Computed values

crystal & space group & theory & result \\
\hline
V3Co & Pm-3n & PET-OMat-S (machine-learned potential) & volume of the unit cell (Z = 2) 100.4 Å³ \\
InAl₂P₂As & Imm2 & SCAN+rVV10 & unit cell volume (Z = 2) 271.1 Å³ \\
Si₃Sn & I4/mmm & CHGNet 0.3.0 (machine-learned potential) & cell volume V 152.9 Å³; number of formula units Z 2; volume per atom 19.11 Å³ \\
Pt₂Ni₉Ge & P4/mmm & DFT-PBEsol & volume of the unit cell (12 atoms) 136.9 Å³; volume per atom 11.41 Å³ \\
ScZn₂Ga & Cmcm & DFT (r2SCAN) & cell volume 264.5 Å³; number of formula units Z 4; volume per atom 16.53 Å³ \\
SnGe₂Te₃ & Immm & PET-OMat-S (machine-learned potential) & unit-cell volume (Z = 2) 348.0 Å³ \\
SrDy₂O₄ & Pnma & r2SCAN0 & unit cell volume (28 atoms) 403.8 Å³ \\
ThCoSn & Pnma & DFT-PBEsol & volume of the unit cell 247.3 Å³; number of atoms in the cell 12 \\